We ran r2SCAN meta-GGA on Nb₂PtAu (I4/mmm) and found that its ρλ along the worst axis is 11.4 ×10⁻¹⁶ Ω m².
When Zr₅Te₄ (I4/m) is calculated with r2SCAN meta-GGA, the root-mean-square Fermi velocity is 0.30 ×10⁶ m/s, the ħω_ln is 14 meV, the ħω̄_2 is 16 meV, the electron-phonon coupling constant λ times mean square phonon energy is 120 meV², the phonon energy at 50% of the integrated e-ph coupling strength λ is 15 meV and the maximum phonon energy is 26 meV.
When holes in SrGaSbO₅ (C2/c) is calculated with HSE06 + spin-orbit coupling, the Seebeck coefficient α for a doping density of 1e+18/cm³ at 900 K is 798 μV/K, the Seebeck coefficient α for a doping density of 1e+19/cm³ at 900 K is 600 μV/K, the Seebeck coefficient α for a doping density of 1e+20/cm³ at 900 K is 401 μV/K and the Seebeck coefficient α for a doping density of 1e+21/cm³ at 900 K is 201 μV/K.
When TiO₂(101) [P4₂/mnm] on a LiO(0001) substrate is calculated with r2SCAN+rVV10, the work of separation per unit area is 0.52 J m⁻², the smallest cross-interface atomic separation is 1.85 Å and the dipole-induced potential shift at the interface is 1.53 eV.
When NdTe₃ (Cmcm) is calculated with rev-vdW-DF2, the ρ is 7.00 g/cc, the ΔE vs. competing phases is -18 meV/atom and the DOS at the Fermi level is 0.23 per eV per atom.
We ran r2SCAN+rVV10 on C₈H₈N₆O₃ (P1̄) and found that its first-neighbor distance r(H–N) is 1.03 Å, its first-neighbor distance r(C–H) is 1.08 Å, its first-neighbor distance r(O–N) is 1.25 Å, its first-neighbor distance r(C–N) is 1.31 Å and its C–C nearest-neighbor distance is 1.33 Å.
We ran r2SCAN meta-GGA on CaLa₂O₄ (Fd3̄m) and found that its EFG tensor eigenvalue V_zz for Ca is 0.00 ×10²¹ V/m², its EFG tensor eigenvalue V_zz for La is -5.32 ×10²¹ V/m², its La-site field-gradient asymmetry parameter is 0.00, its unsigned quadrupole coupling constant (QCC) of La is 26.5 MHz, its frequency of the uppermost La NQR line is 5.68 MHz and its EFG tensor eigenvalue V_zz for O is 1.18 ×10²¹ V/m².
We ran OFR2 on Ti₃IrCo₂ (P3̄m1) and found that its N(E) within ~0.4 eV of E_F is 0.678 states/eV per atom, its spin polarisation near the Fermi level is 48.28 % and its maximum local spin moment is 1.325 Bohr magnetons.
When RbCu₂VS₄ (Ama2) is calculated with r2SCAN meta-GGA, the hull distance is 0.0 meV/atom, the crystal binding energy relative to isolated atoms is 4.11 eV per atom and the ρ is 3.54 g/cc.
When Cd vacancy in AgCdInS3 (Cm) (in the growth that favours it most) is calculated with r2SCAN+rVV10 with HSE06 band edges, the ΔH_f (E_F = E_VBM + E_g/2) is 1.64 eV.
We ran r2SCAN meta-GGA on Sc₆Co₇Al₁₆ (Fm3̄m) and found that its first-neighbor distance r(Co–Al) is 2.45 Å and its first-neighbor distance r(Sc–Al) is 2.87 Å.
We ran HSE06 hybrid DFT on Nb2Si25C27 (I-4m2) (middle pair) (remark: doubtful: it includes the strain energy of another functional's geometry) and found that its pairwise interaction energy ΔE_int (positive = repulsive) is -0.253 eV.
We ran r2SCAN+rVV10 on TlScTe₂ (R3̄m) and found that its Pugh's ratio B/G is 1.65, its longitudinal sound velocity v_L is 3.25 km/s, its transverse elastic wave velocity v_t is 1.88 km/s, its average sound speed v_avg is 2.09 km/s, its θ_Debye is 198 K and its κ_L,min is 0.39 W/mK.
When Y3Ni2PtIn3 (P-62m) is calculated with r2SCAN meta-GGA, the DOS at the Fermi level is 0.90 per eV per atom.
When PbMnH₂Cl₈ (C2/m) is calculated with HSE06 hybrid DFT, the maximum absolute site-projected moment within Mn spheres is 3.13 Bohr magnetons.
When C₂H₄O₂N₂ (P2₁/c) is calculated with r2SCAN+rVV10, the first-neighbor distance r(H–N) is 1.04 Å, the first-neighbor distance r(C–H) is 1.10 Å and the first-neighbor distance r(C–O) is 1.24 Å.
We ran r2SCAN+rVV10 on Cu₂CdGeTe₂Se₂ (Fmm2) (remark: may be too low, without LO-TO splitting) and found that its max. phonon frequency is 253 cm-1.
We ran r2SCAN+rVV10 on amorphous Zr36Ti27Hf22Y15 oxide (remark: a learned potential made the glass; this method failed its lab check; its conductivities tend to be low) and found that its Allen–Feldman thermal conductivity κ_AF at T = 600 K is 1.11 W/mK.
When Cu₂MgSiSe₄(110) on a monoclinic HfO₂(101̄) substrate is calculated with r2SCAN+rVV10, the work of separation per unit area is 0.835 J m⁻², the smallest cross-interface atomic separation is 1.97 Å and the dipole-induced potential shift at the interface is 0.871 eV.
When Ag₂CdSiS₄ (I4̄2m) is calculated with GGA-PBEsol, the lowest zone-center optical phonon frequency (negative if imaginary) is 36.95 cm-1.
When holes in Cu2ZrTe2Se (C2/m) is calculated with HSE06 + spin-orbit coupling, the Seebeck coefficient α for a doping density of 1e+18/cm³ at 900 K is 194 μV/K, the Seebeck coefficient α for a doping density of 1e+19/cm³ at 900 K is 334 μV/K, the Seebeck coefficient α for a doping density of 1e+20/cm³ at 900 K is 181 μV/K and the Seebeck coefficient α for a doping density of 1e+21/cm³ at 900 K is 76 μV/K.
We ran r2SCAN+rVV10 on Ca₃Sb₂Te₂S₄ (R3̄m) and found that its Bader volume averaged over Ca sites is 13.4 Å³, its Bader volume averaged over Sb sites is 23.3 Å³, its Bader volume averaged over Te sites is 38.5 Å³ and its Bader volume averaged over S sites is 31.2 Å³.
We ran r2SCAN meta-GGA on Cd2ScSbO6 (R3) and found that its density of states effective mass for electrons is 0.31 mₑ, its 300 K effective density of conduction-band states N_C is 4.4e+18 cm⁻³, its gap to the next-higher conduction band is 2.53 eV, its effective mass (holes) is 2.6 mₑ, its hole DOS effective mass is 4.1 mₑ and its N_v at 300 K is 2.1e+20 cm⁻³.
We ran r2SCAN meta-GGA on Ca₂(SO₃)(SO₄) (P1̄) and found that its effective mass of holes in a direction inclined at 17° to [110] is 2.9 mₑ, its effective mass of holes in a direction inclined at 15° to [11̄1] is 11 mₑ and its effective mass of holes in a direction inclined at 16° to [011] is 18 mₑ.
When HfTiRu2 (Fm-3m) is calculated with r2SCAN meta-GGA, the N(E_F) with SOC is 0.16 per eV per atom and the atomization energy per atom with SOC is 6.54 eV per atom.
We ran r2SCAN50 on Cs₂NiCl₅ (I4mm) and found that its computed bandgap energy is 3.29 eV.
We ran r2SCAN meta-GGA on GaAlBAs₃ (P3m1) (P = 7.5 GPa) (remark: without LO-TO splitting) and found that its highest Γ-point phonon frequency is 671 cm-1.
We ran HSE06 + spin-orbit coupling on BaCaMgSbP (Cmc2₁) and found that its intrinsic σ/τ along the a axis at 600 K is 9.9e-05 ×10¹⁸ per Ω m s, its intrinsic σ/τ along the a axis at 900 K is 0.0085 ×10¹⁸ per Ω m s, its σ_bb/τ at zero doping and T = 600 K is 1.5e-05 ×10¹⁸ per Ω m s, its σ_bb/τ at zero doping and T = 900 K is 0.0012 ×10¹⁸ per Ω m s, its σ_c/τ (undoped, 600 K) is 3.3e-05 ×10¹⁸ per Ω m s and its σ_c/τ (undoped, 900 K) is 0.0027 ×10¹⁸ per Ω m s.
When Ga₂Se₃ (I4₁md) is calculated with r2SCAN+rVV10 and r2SCAN, the Fröhlich α (holes) is 1.11, the stabilisation energy of the hole polaron is 31 meV, the polaron-renormalized hole effective mass is 1.0 mₑ and the average longitudinal optical (LO) phonon energy is 27 meV.
We ran r2SCAN with HSE06 band edges on La on Ga2AsSb(110) (remark: this method failed a lab check: a barrier's change between two contacts on one III–V crystal; this method failed a lab check: a barrier's change between two nitrides or other such compounds on Si or Ge) and found that its barrier height Φ_Bn is 0.17 eV and its barrier height Φ_Bp is 0.24 eV.
We ran r2SCAN meta-GGA on diamond cubic Si and found that its ν_TO(Γ) is 519 cm-1 and its ω_LO(Γ) is 519 cm-1. Measurements on it find a zone-centre TO phonon of 520 cm⁻¹ (diamond, single crystal, Raman) and a zone-centre LO phonon of 520 cm⁻¹ (diamond, degenerate with TO, Raman).
When N on O's site in Sr6SnO8 (Fm-3m) (site 24e at 0.21 0 0, in the growth that favours it most) is calculated with r2SCAN with HSE06 band edges (remark: further charges may be stable), the ΔH_f (E_F = E_VBM + E_g/2) is 2.98 eV.